Calculated properties

When the (100) facet of orthorhombic LaPtGa2 intermetallic (Cmcm, #63) (thickness t = 8.7 Å) is calculated with DFT-PBEsol, the work function φ is 3.7 eV.
When tetragonal titanium platinum aluminum antimonide (Ti2Pt2AlSb) (I-42d, #122) is calculated with DFT-r2SCAN, the volume per atom is 19 Å^3/atom.
We ran DFT-r2SCAN on Cs3InGa8 (I-4m2) and found that its splitting of the top two valence bands is 0.39 eV.
When a Sb_i^{×} center in orthorhombic B4P3Sb (Amm2, #38) (supercell of 64 atoms) is calculated with r2SCAN+rVV10 (remark: doubtful: the moment doesn't fit the electron count, so bands are partly filled on this k-mesh), the net spin magnetic moment per cell is 0.750 μ_B and the highest spin magnetic moment among all atomic sites is 0.124 μ_B.
When orthorhombic RhZrSbSe5 (Pnma, #62) is calculated with r2SCAN+rVV10, the formation energy from the elements is -0.8 eV/atom.
When amorphous Hf0.94Mg0.06O1.94 is calculated with r2SCAN with HSE06's shift (remark: a learned potential made the glass), the theoretical optical gap E_opt from Tauc extrapolation is 5.511 eV and the refractive index at 633 nm is 2.077.
We ran LAK on monoclinic Sc4SbTeSe2 (P2/m, #10) (remark: doubtful: it includes the strain energy of another functional's geometry) and found that its formation energy from the elements is -1.3 eV/atom.
When monoclinic PbCu2CdTe3S (Cm, #8) is calculated with r2SCAN+rVV10, the B0 is 52 GPa.
We ran DFT-HSE06 on trigonal TlCdTeBr (P3m1, #156) and found that its theoretical energy gap is 2.2 eV.
When tetragonal magnesium chromium fluoride (Mg2CrF6) (P42/mnm, #136) is calculated with r2SCAN + SOC, the orbital moment μL of Cr for spins parallel to the c axis is -0.026 μ_B.
We ran DFT-r2SCAN on a self-trapped hole (STH) in hexagonal lanthanum beryllium aluminum sulfide (La3BeAlS7) (P63, #173) and found that its self-trapping energy is 0.01 eV, its Et − Ev is 0.76 eV and its energy cost of the lattice distortion is 0.75 eV.
When stibivanite-2O (VSb2O5) is calculated with r2SCAN+U, the largest on-site spin moment (sphere-integrated) is 0.69 μ_B and the energy of the lowest competing magnetic order relative to the lowest altermagnetic order is -0.3 meV per magnetic atom.
When an In_Ga center in monoclinic gallium aluminum antimonide (GaAl3Sb4) (Pm, #6) (substitution level 1/4) is calculated with r2SCAN+rVV10+SOC, the theoretical largest eigenvalue gap in the neighborhood of the Fermi level is 0.742 eV and the theoretical E_LUMO − E_HOMO is 0.742 eV.
When a N_S center in tetradymite (Bi2Te2S) (R-3m, #166) is calculated with DFT-HSE06, the (−1/0) level relative to the valence band maximum is 0.00 eV and the (−1/0) level's depth below the conduction band minimum is 0.78 eV.
We ran r2SCAN + SOC on p-type carriers in tetragonal La3Ta2N5Se2 (I4/mmm, #139) (remark: The undoped crystal's own electrons and holes change the coefficient by 10 μV/K or more up to 10¹⁹ per cm³ at 600 K and up to 10²⁰ at 900 K, and the second set's often at heavier doping and lower temperature too. Those values, of which some even have their sign reversed, hang on the gap, and on giving electrons and holes the same relaxation time. r2SCAN usually makes a gap too narrow. HSE06 gives these bands a gap of 0.72 eV) and found that its thermopower S with 1e+18 carriers/cm³ at 300 K is 410 uV/K, its thermopower S with 1e+19 carriers/cm³ at 300 K is 225 uV/K, its thermopower S with 1e+20 carriers/cm³ at 300 K is 93 uV/K and its thermopower S with 1e+21 carriers/cm³ at 300 K is 45 uV/K.
When hexagonal lanthanum oxide (P63mc, #186) is calculated with DFT-r2SCAN, the B0 is 115 GPa. In experiments on La2O3 (A-type hexagonal, P-3m1), the bulk modulus is 113 GPa.